DFT results

Within r2SCAN+rVV10, Ba2Rh2Sb in C2/c is found to have a real part of the dielectric function at 633 nm of 3.6 and an optical dielectric constant (imaginary part, 633 nm) of 18.
Within r2SCAN meta-GGA, monoclinic O4 Te1 Zn1 in C2/c is found to have an average Bader volume per Zn atom of 10.8 Å³, an average Bader volume per Te atom of 8.8 Å³ and an average Bader volume per O atom of 15.0 Å³.
Within r2SCAN meta-GGA, AuIr5S8 in F-43m is found to have an average Bader volume per Au atom of 23.3 Å³, an average Bader volume per Ir atom of 16.8 Å³ and an average Bader volume per S atom of 17.5 Å³.
Within r2SCAN+rVV10, a dilute niobium dopant on a tin site in tetragonal tin(II) oxide is found to have a dissolution enthalpy under solute-saturated conditions of 3.49 eV, a volume change of -7.2 Å³ per solute atom and a binding energy E<sub>b</sub> of the most strongly bound adjacent solute–vacancy pair of 1.78 eV.
Within r2SCAN meta-GGA, orthorhombic C4 Dy4 Ni13 in Cmmm (remark: metallic, and in good metals electrons carry most of the heat) is found to have a B/G of 2.48, a speed of longitudinal sound waves of 5.40 km s⁻¹, a S-wave velocity V<sub>S</sub> of 2.76 km s⁻¹, an average sound velocity of 3.10 km s⁻¹, a Debye temperature of 396 K and a κ<sub>min</sub> of 1.1 W/m-K.
Interstitial Te in HgTe in P3221 was studied in the study of a defect in DD-RSH-CAM (with r2SCAN+rVV10's lattice and size correction), where its donor level below the CBM (DD-RSH-CAM) equals 0.44 eV and its DD-RSH-CAM depth of the defect's deepest level from the nearer band edge equals 0.40 eV.
Within HSE06+D3, AuIn2 in Fm-3m is found to have a ΔH<sub>f</sub> of -0.24 eV atom⁻¹. When AuIn2 (Fm-3m) is measured, the formation enthalpy is -18 kcal/mol (298.15 K).
Within r2SCAN+rVV10, monoclinic Cd1 Cl8 La2 in C2/m is found to have a hole effective mass along b of 2.5 m_e, an effective mass of holes at an angle of 29° to [101] of 3.5 m_e and an effective mass of holes at an angle of 21° to [10−1] of 17 m_e.
Within HSE06@PBE, tetragonal CsAgCl<sub>2</sub> is found to have a theoretical energy gap of 3.67 eV. Experimentally, CsAgCl2 (Cmcm) has an optical gap of 4.38 eV (powder, indirect, microcrystals grown with NaCl additive (Na/Ag = 0.5), Tauc plot).
Within DFT (PBEsol), a (101) thin film of Si2 Ti2 W1 (about 11 Å thick (on the ordered crystal's own axes)) is found to have an a-axis lattice constant of 6.497 Å, a cell length b of 7.341 Å, a mean nearest-neighbour (NN) spacing of 2.456 Å and a distance between the outermost atomic planes of 10.00 Å.
Within r2SCAN meta-GGA, murashkoite (iron(III) phosphide) is found to have a Fe–P nearest-neighbor distance of 2.22 Å.
Within r2SCAN meta-GGA, monoclinic Fe1 Mg1 Y4 in C2/m is found to have a ρ of 4.29 g/cm3.
A tantalum dopant on a titanium site in a-SrTiO<sub>3</sub> (mean over sites) was studied in r2SCAN meta-GGA (remark: the same calculation in HSE06 failed its lab check; a learned potential made the glass), where its (+/0) donor level above the valence band equals 3.23 eV, its (0/-) acceptor level above the valence band equals 3.43 eV and its (+/-) transition level above the valence band equals 3.33 eV.
TlIn3S5 in C2/m was studied in r2SCAN meta-GGA, where its effective hole mass m<sub>h</sub>* along the direction of largest mass equals 5.62 m_e, its energy separation between the highest and second-highest valence bands at the VBM k-point equals 0.33 eV, its smallest separation ΔE<sub>min</sub> to the next band for near-edge hole states equals 0.04 eV and its energy separation between the VBM and the opposite-spin valence band edge equals 0.00 eV.
orthorhombic B7 Ir1 Y3 in Cmcm was studied in r2SCAN meta-GGA, where its real part of the dielectric function at 633 nm equals 7.8 and its optical dielectric constant (imaginary part, 633 nm) equals 14.
Within DFT (PBEsol), monoclinic Ba2 Li2 S4 Se1 Zr1 in C2/m is found to have a directionally averaged hole effective mass (harmonic mean) of 0.906 m_e, a Voigt–Reuss–Hill shear modulus of 25.19 GPa, a Young's modulus E in the Hill approximation of 63.36 GPa, a max. Γ phonon freq. (computed cell) of 418.9 cm-1, an enthalpy of mixing ΔH<sub>mix</sub> from the C2/m end members Li<sub>2</sub>Ba<sub>2</sub>ZrS<sub>5</sub> and Li<sub>2</sub>Ba<sub>2</sub>ZrSe<sub>5</sub> of 5.563 meV/atom and a Poisson's ratio (Hill) of 0.257.
Within rev-vdW-DF2, orthorhombic molybdenum mononitride in Pnma is found to have an electronic density of states near the Fermi level (within about 0.4 eV) of 0.425 states/eV per atom.
Tl2C2O4 in P21/c was studied in r2SCAN+rVV10, where its one-dimensional rms displacement of Tl atoms at 0 K equals 0.044 Å, its one-dimensional rms displacement of C atoms at 0 K equals 0.059 Å and its one-dimensional rms displacement of O atoms at 0 K equals 0.072 Å.
Within r2SCAN meta-GGA, cubic Al2 Pd1 in Fm-3m is found to have an electronic density of states near the Fermi level (within about 0.2 eV) of 0.368 states/eV per atom, a mean magnitude of the group velocity on the Fermi surface of 11.06 10⁵ m/s, a Voigt–Reuss–Hill shear modulus of 38.46 GPa, a Young's modulus E in the Hill approximation of 104.3 GPa, a c<sub>11</sub> of 164.8 GPa and a c<sub>12</sub> of 99.80 GPa.
Within r2SCAN meta-GGA, RuSn2 in I4/mcm (remark: without LO-TO splitting) is found to have a highest-frequency Γ mode without LO–TO splitting of 229 cm-1.
Within r2SCAN meta-GGA, orthorhombic In3 Mg6 Pt1 in Pnnm is found to have a CIELAB lightness of 90, an a* of 1, a CIELAB b* (+ yellow, − blue) of 1 and a CIELAB chroma C* of 2.
triclinic C<sub>7</sub>H<sub>7</sub>NO<sub>5</sub>U in P-1 was studied in r2SCAN+rVV10, where its B/G equals 1.72, its speed of longitudinal sound waves equals 3.19 km s⁻¹, its S-wave velocity V<sub>S</sub> equals 1.82 km s⁻¹, its average sound velocity equals 2.03 km s⁻¹, its Debye temperature equals 278 K and its κ<sub>min</sub> equals 0.81 W/m-K.
tetragonal Al1 In2 P3 in I-4m2 was studied in r2SCAN meta-GGA, where its EFG tensor eigenvalue V<sub>zz</sub> for In equals -2.18 ×10²¹ V/m², its EFG asymmetry (In) equals 0.14, its abs(C<sub>Q</sub>) for In equals 40.6 MHz, its highest nuclear quadrupole resonance frequency of indium equals 6.76 MHz, its EFG tensor eigenvalue V<sub>zz</sub> for Al equals 0.98 ×10²¹ V/m² and its EFG asymmetry (Al) equals 0.00.
Within r2SCAN+rVV10, monoclinic Ho2 Sb5 in P2<sub>1</sub>/m is found to have an average imaginary part of the interband relative permittivity (800–2500 nm) of 35.